Formula, Symmetry, Theory, Remark, avg. Fermi velocity v_F [10⁵ m/s]
Ni₂CuIn, "P4/mmm, No. 123", r2SCAN meta-GGA, doubtful, 4.205
ZrGa₂, "P6/mmm, No. 191", HSE06 hybrid DFT, doubtful, 5.600
Ni₂CuGa, "P4/mmm, No. 123", HSE06 hybrid DFT, doubtful, 6.338
CdBiSeS, R3m, HSE06 hybrid DFT, doubtful, 6.805